Calculated properties

| Crystal | Space group | Functional | DOS(E<sub>F</sub>) [per eV per atom] |
|---|---|---|---|
| Ni<sub>3</sub>PdPt | C2/m, #12 | DFT (r2SCAN) | 0.92 |
| Ti<sub>6</sub>Co<sub>2</sub>Rh | Immm, #71 | DFT (r2SCAN) | 0.88 |
| Ag<sub>3</sub>Zn<sub>2</sub>Ga<sub>6</sub> | R-3m, #166 | DFT (r2SCAN) | 0.30 |
| Y<sub>4</sub>Ag<sub>2</sub>AuGa | R-3m, #166 | DFT (r2SCAN) | 0.64 |
| LaYAu<sub>2</sub>Ga<sub>2</sub> | P-3m1, #164 | DFT (r2SCAN) | 0.44 |
| SrFeGe<sub>3</sub> | I4mm, #107 | DFT (r2SCAN) | 0.34 |
| Ca2Pt3CuSn4 | P-4m2 | DFT (r2SCAN) | 0.40 |
| CaCuAgGa2 | I-4m2 | DFT (r2SCAN) | 0.46 |
| FeCoIr<sub>2</sub> | I-4m2, #119 | DFT (r2SCAN) | 0.88 |
| YSc<sub>2</sub>S | R3m, #160 | DFT (r2SCAN) | 0.43 |
| Sr2Pt4SnSb3 | P-4m2 | DFT (r2SCAN) | 0.46 |
| Y<sub>2</sub>Pd<sub>5</sub>Cu<sub>5</sub> | Pmmm, #47 | DFT (r2SCAN) | 0.27 |
| Nb<sub>4</sub>NiRh<sub>4</sub> | I4/mmm, #139 | DFT (r2SCAN) | 0.99 |
| Ta6NbW3 | P21/m | DFT (r2SCAN) | 0.95 |
| Pt<sub>4</sub>B | I4<sub>1</sub>/amd, #141 | DFT (r2SCAN) | 0.47 |
| La<sub>5</sub>Ir<sub>2</sub>Au<sub>2</sub> | Cmce, #64 | DFT (r2SCAN) | 0.97 |
| TiPd<sub>2</sub>Au<sub>2</sub> | C2/m, #12 | DFT (r2SCAN) | 0.52 |
| CuAuZn<sub>4</sub> | C2/m, #12 | DFT (r2SCAN) | 0.21 |
| BaCuS<sub>2</sub> | P4/nmm, #129 | DFT (r2SCAN) | 0.42 |
| Sc<sub>6</sub>RhAg<sub>5</sub> | Cmmm, #65 | DFT (r2SCAN) | 0.68 |
| Pd<sub>6</sub>Sn<sub>2</sub>P | P-62m, #189 | DFT (r2SCAN) | 0.19 |
| Ti<sub>4</sub>Nb<sub>2</sub>Al<sub>3</sub>C<sub>3</sub> | C2/c, #15 | DFT (r2SCAN) | 0.38 |
| Y<sub>2</sub>Pt<sub>4</sub>InGe<sub>3</sub> | P-4m2, #115 | DFT (r2SCAN) | 0.53 |
| D022 HfAl3 | I4/mmm | DFT (r2SCAN) | 0.29 |
| ScZrZn<sub>6</sub> | P-6m2, #187 | DFT (r2SCAN) | 0.34 |
| La<sub>2</sub>Zr<sub>3</sub>Si<sub>4</sub> | P2<sub>1</sub>/c, #14 | DFT (r2SCAN) | 0.67 |
| CrMnGaC | P6<sub>3</sub>mc, #186 | DFT (r2SCAN) | 0.26 |
| CoCrN<sub>2</sub> | I-42d, #122 | DFT (r2SCAN) | 0.079 |
| NiRhAs | P4/nmm, #129 | DFT (r2SCAN) | 0.14 |
| Co<sub>8</sub>RhSe<sub>8</sub> | Fm-3m, #225 | DFT (r2SCAN) | 0.45 |
| La<sub>3</sub>Cu<sub>4</sub>Au<sub>2</sub> | C2/m, #12 | DFT (r2SCAN) | 0.62 |
| BiIn<sub>2</sub>SnTe<sub>4</sub> | P2/m, #10 | r2SCAN+rVV10 | 0.38 |